Calculated properties

## monoclinic Ag2CuF6Zn (P21/c, #14)
r2SCAN+U results
EFG V_zz (Zn): -3.66 ×10²¹ V/m²
asymmetry parameter of the electric field gradient at Zn: 0.13
Zn quadrupolar coupling magnitude: 10.8 MHz
position of the highest-frequency peak in the zinc NQR spectrum: 3.23 MHz

## orthorhombic AlH5Sr (Pbcm, #57)
r²SCAN results
EFG V_zz (Sr): 0.51 ×10²¹ V/m²
asymmetry parameter of the electric field gradient at Sr: 0.27
Sr quadrupolar coupling magnitude: 3.73 MHz
position of the highest-frequency peak in the strontium NQR spectrum: 0.618 MHz
EFG V_zz (Al): -2.62 ×10²¹ V/m²
asymmetry parameter of the electric field gradient at Al: 0.16